DFT results

Q: What does r2SCAN give for Y3ScS6 in P21/m?
A: The phonon contribution to the entropy (T = 50 K) is 20 J/(mol K), the phonon contribution to the entropy (T = 100 K) is 80 J/(mol K), the phonon contribution to the entropy (T = 200 K) is 199 J/(mol K), the phonon contribution to the entropy (T = 298 K) is 286 J/(mol K), the phonon contribution to the entropy (T = 600 K) is 452 J/(mol K) and the phonon contribution to the entropy (T = 1000 K) is 578 J/(mol K).